First-principles data

r2SCAN+rVV10 run on C20H17NO8S2 (P1) finished: G-modulus = 3.5 GPa, Young's modulus = 9.5 GPa, Poisson's ratio = 0.35, mass density = 1.55 g/cm3, bulk modulus = 10.0 GPa, universal anisotropy index A^U = 8.7
DFT-r2SCAN run on Dy2MgCu2 (P4/mbm) finished: G-modulus = 17 GPa, Young's modulus = 48 GPa
DFT-r2SCAN run on Bi3O5 (C2/m) finished: G-modulus = 28.4 GPa, Young's modulus = 74.0 GPa, Poisson's ratio = 0.30, mass density = 9.05 g/cm3, bulk modulus = 57.7 GPa, universal anisotropy index A^U = 16
DFT-r2SCAN run on Mg14TiZn (P-6m2) finished: G-modulus = 23.7 GPa, Young's modulus = 60.2 GPa, Poisson's ratio = 0.27, mass density = 2.19 g/cm3, bulk modulus = 43.6 GPa, universal anisotropy index A^U = 0.39
DFT-r2SCAN run on V2FeRuSb2 (Pm) finished: G-modulus = 51.9 GPa, Young's modulus = 136 GPa, Poisson's ratio = 0.31, mass density = 8.03 g/cm3, bulk modulus = 117 GPa, universal anisotropy index A^U = 0.29
r2SCAN+U run on Ba6Mn5O16 (Cmce) finished: G-modulus = 49.1 GPa, Young's modulus = 127 GPa, Poisson's ratio = 0.29, mass density = 5.96 g/cm3, bulk modulus = 99.4 GPa, universal anisotropy index A^U = 0.36
r2SCAN+rVV10 run on S4I2O15 (P1) finished: G-modulus = 12.4 GPa, Young's modulus = 31.7 GPa, Poisson's ratio = 0.28, mass density = 3.48 g/cm3, bulk modulus = 21.6 GPa, universal anisotropy index A^U = 1.4
DFT-r2SCAN run on La2Pd2Si (Immm) finished: G-modulus = 27.6 GPa, Young's modulus = 75.4 GPa, Poisson's ratio = 0.36, mass density = 7.73 g/cm3, bulk modulus = 92.6 GPa, universal anisotropy index A^U = 0.58
DFT-r2SCAN run on Mg2AsN3 (Cmc21) finished: G-modulus = 77 GPa, Young's modulus = 196 GPa
DFT-r2SCAN run on Nb6PtSb (Pm-3) finished: G-modulus = 64.9 GPa, Young's modulus = 174 GPa, Poisson's ratio = 0.34, mass density = 10.2 g/cm3, bulk modulus = 184 GPa
r2SCAN+rVV10 run on Ca3SbP (Cmcm) finished: G-modulus = 25.3 GPa, Young's modulus = 63.6 GPa, Poisson's ratio = 0.26, mass density = 3.05 g/cm3, bulk modulus = 43.7 GPa, universal anisotropy index A^U = 0.43
DFT-r2SCAN run on Ba3Mg4Ge4 (Immm) finished: G-modulus = 33.0 GPa, Young's modulus = 79.2 GPa, Poisson's ratio = 0.20, mass density = 4.55 g/cm3, bulk modulus = 43.5 GPa, universal anisotropy index A^U = 0.15
r2SCAN+U run on MgZnFe4O8 (R3m) finished: G-modulus = 79 GPa, Young's modulus = 207 GPa
r2SCAN+rVV10 run on EuHgSnS4 (Ama2) finished: G-modulus = 21.0 GPa, Young's modulus = 54.1 GPa, Poisson's ratio = 0.29, mass density = 5.70 g/cm3, bulk modulus = 40.6 GPa, universal anisotropy index A^U = 0.44 [observed: EuHgSnS4 (orthorhombic): density 5.599 g/cm³ (single crystal, calculated from X-ray cell)]
DFT-r2SCAN run on TaZn2Ga (P4/mmm) finished: G-modulus = 90 GPa, Young's modulus = 225 GPa
DFT-r2SCAN run on LaRhPd2Ga4 (R-3m) finished: G-modulus = 44.5 GPa, Young's modulus = 118 GPa, Poisson's ratio = 0.32, mass density = 8.53 g/cm3, bulk modulus = 107 GPa, universal anisotropy index A^U = 1.9